formula	symmetry	theory	result
C9H7CrNO3	No. 2	r²SCAN+rVV10	nitrogen electric field gradient (Vzz) -8.55 ×10²¹ V/m²; quadrupole asymmetry parameter for nitrogen 0.26; N quadrupolar coupling magnitude 4.22 MHz; highest ν_NQR(N) 3.44 MHz; chromium electric field gradient (Vzz) 3.66 ×10²¹ V/m²; quadrupole asymmetry parameter for chromium 0.16
AgO5RhSr2	No. 63	r²SCAN	rhodium electric field gradient (Vzz) -2.97 ×10²¹ V/m²; quadrupole asymmetry parameter for rhodium 0.19